Simulation summary

According to r2SCAN, ZnSe (001) with a TiPt$_3$ overlayer has an interfacial energy per unit area (γ$_{int}$) of 1.25 J m-2.
According to r2SCAN, AlGa$_4$Zn$_2$ (R$\bar{3}$m, #166) has a density of 6.11 g cm⁻³.
According to r2SCAN, In$_3$Cu$_2$NiZr$_2$Hf (Amm2, #38) has an absorption cross section per unit volume of a small sphere in water from 400 to 700 nm of 15 μm²/μm³ and an absorption cross section per unit volume of a small sphere in water from 700 to 1350 nm of 4.9 μm²/μm³.
According to r2SCAN, Au$_5$Ag$_6$Pt (Immm, #71) has a Pt 5d orbital occupancy per atom of 9.3, a normalized first moment of the occupied Pt 5d projected density of states about E$_F$ of -2.33 eV, an Ag 4d orbital occupancy per atom of 9.9, a normalized first moment of the occupied Ag 4d projected density of states about E$_F$ of -4.56 eV, an Au 5d orbital occupancy per atom of 9.8 and a normalized first moment of the occupied Au 5d projected density of states about E$_F$ of -4.32 eV.
At the r2SCAN level, zinc thiogallate (ZnGa$_2$S$_4$) (P$\bar{4}$2m, #111) shows a strongest IR peak position of 314 cm⁻¹, an absolute infrared intensity of the most intense band of 921 km/mol, a total intensity of the IR-active modes of 2107 km/mol and an ω$_{LO}$,max of 392 cm⁻¹.
At the r2SCAN level, Fe$_4$MoTa (P$\bar{3}$m1, #164) shows a magnitude of the Ta spin magnetic moment with spin-orbit coupling of 0.34 μB, a magnitude of the Mo spin magnetic moment with spin-orbit coupling of 0.24 μB and a total spin moment M$_{spin}$ with spin–orbit coupling (SOC) of 9.58 μB per formula unit.
According to r2SCAN+rVV10, KSb2 (C2/m) has a phonon free energy F$_{ph}$(50 K) of 16 meV atom⁻¹, a phonon free energy F$_{ph}$(100 K) of 8 meV atom⁻¹, a phonon free energy F$_{ph}$(200 K) of -23 meV atom⁻¹, a phonon free energy F$_{ph}$(298 K) of -66 meV atom⁻¹, a phonon free energy F$_{ph}$(600 K) of -242 meV atom⁻¹ and a phonon free energy F$_{ph}$(1000 K) of -536 meV atom⁻¹.
At the r2SCAN level, AuBaSi (P$\bar{6}$m2, #187) shows a density of states at the Fermi energy of 0.64 per eV per atom.
At the r2SCAN level, Ga$_3$Rh$_2$Mn (P4/mmm, #123) shows a principal component of the electric field gradient at the manganese site of 3.37 ×10²¹ V/m², an electric field gradient asymmetry η at the manganese nucleus of 0.00, a magnitude of e²qQ/h at the Mn site of 26.9 MHz, a highest-frequency Mn NQR line of 8.07 MHz, a principal component of the electric field gradient at the rhodium site of 3.19 ×10²¹ V/m² and an electric field gradient asymmetry η at the rhodium nucleus of 0.00.
At the HSE06 level, Mg on In's site in In7GaO12 (C2/c) (site 4a at 0 0 0) (remark: further charges may be stable) shows an E(0/+) - E$_{VBM}$ of 0.30 eV, an E$_{CBM}$ - E(0/+) of 2.35 eV, an E(−/0) - E$_{VBM}$ of 0.58 eV and an E$_{CBM}$ - E(−/0) of 2.08 eV.
According to HSE06, Nb$_2$W$_2$S$_4$Te$_3$Se (Pm, #6) has a calculated energy band gap of 0.0 eV.
At the r2SCAN level, Ta2HfSi6 (C222) shows a formation enthalpy of -0.5 eV per atom.
At the PBEsol level, Fe2CoGe (P4/mmm) shows a lowest ω$_{opt}$(Γ) (< 0 if imaginary) of 154.6 cm⁻¹.
At the r2SCAN level, Al$_2$CoIr$_2$FeZr$_2$ (P$\bar{4}$m2, #115) (lattice fixed to that of Ti$_2$FeIr$_2$CoAl$_2$) shows a magnetic moment of 0.1 μ_B/atom.
At the r2SCAN level, Zn$_9$Y$_2$Ca (R$\bar{3}$m, #166) shows a wavelength of the dip in reflectivity of 500 nm and a minimum reflectance of the dip of 43 %.
At the r2SCAN level, ScNi2Sn (P63/mmc) shows a L* of 73, a CIELAB a* of 0.00, a CIELAB b* of 3 and a CIELAB chroma of 3.
At the r2SCAN shifted to the HSE06 gap with spin–orbit coupling level, Tl$_4$AtBr$_3$ (Cmmm, #65) shows a calculated E$_{onset}$ − E$_g$ of 0.20 eV, an optical absorption edge at 10 μm⁻¹ (direct transitions only) of 2.74 eV, a direct contribution to the absorption coefficient at 589 nm of 1.7 per μm and an ideal solar cell efficiency for a 0.5 μm thick absorber with direct absorption only of 20.8 %.
At the HSE06 with spin–orbit coupling level, free holes in HgAg$_2$SiS$_4$ (Pmn2$_1$, #31) shows a peak thermoelectric power factor per relaxation time at 300 K of 6.1 ×10¹⁰ W/(m K² s), a peak thermoelectric power factor per relaxation time at 600 K of 17 ×10¹⁰ W/(m K² s) and a peak thermoelectric power factor per relaxation time at 900 K of 27 ×10¹⁰ W/(m K² s).
At the r2SCAN level, Mn$_6$Cu$_2$LiTe$_9$ (Imm2, #44) shows a volume per atom of 30 A^3/atom.
According to r2SCAN, Al$_8$MoZr$_3$ (R3m, #160) has a principal component of the electric field gradient at the molybdenum site of -0.99 ×10²¹ V/m², an electric field gradient asymmetry η at the molybdenum nucleus of 0.00, a magnitude of e²qQ/h at the Mo site of 0.527 MHz and a highest-frequency Mo NQR line of 0.158 MHz.
At the r2SCAN+rVV10 level, (PbO)$_{0.667}$(Ta$_2$O$_5$)$_{0.333}$ glass (remark: a learned potential made the glass) shows a density of 7.98 g cm⁻³.
According to r2SCAN, MgAg3Au2 (R32) has a bulk modulus B of 109 GPa.
According to r2SCAN, AgMg$_2$Ge$_2$ (P4/mbm, #127) has an unscreened Drude plasma frequency ħω_p of 5.46 eV, a lowest principal unscreened plasma frequency of 4.63 eV, a first (lowest) plasmon energy of 2.00 eV, a width of the transparent region above the plasmon frequency of 0.00 eV and a solar energy absorption of an opaque layer of 38 %.
According to r2SCAN, MgCu2-type Pd$_2$Ba has a SC transition temperature (mu star = 0.10) of 0.00 K and a SC transition temperature (mu star = 0.16) of 0.00 K.